Simulation summary

Within GLLB-SC, tetragonal CaMgSe2 (P4/mmm, #123) is found to have a theoretical lowest direct bandgap of 3.495 eV.

Within MACE-MPA-0 (machine-learned potential), rhombohedral Sb3Ga2As5 (R3m, #160) (remark: without LO-TO splitting) is found to have a top zone-centre optical mode of 225 cm^-1.